Computed values

## GaInAg2Po4 (I-4, No. 82)
HSE06 with spin-orbit coupling results
E_inv (HSE06, negative for inverted bands): -0.86 eV